First-principles data

LaNiAuAl2 (space group P4/nmm) / DFT (r2SCAN) / E_hull 76 meV atom⁻¹ / cohesion energy 4.52 eV atom⁻¹ / DOS at the Fermi level 0.69 per eV per atom / bare electronic specific heat coefficient γ 8.10 mJ/(mol K²) / D_calc 7.72 g/cm^3 / DFT+SOC formation energy -0.707 eV atom⁻¹
trigonal Ga6 In2 Sn1 (space group P3̄m1) / DFT (r2SCAN) / E_hull 110 meV atom⁻¹ / cohesion energy 2.68 eV atom⁻¹ / DOS at the Fermi level 0.35 per eV per atom / bare electronic specific heat coefficient γ 7.38 mJ/(mol K²) / D_calc 6.58 g/cm^3 / DFT+SOC formation energy 0.112 eV atom⁻¹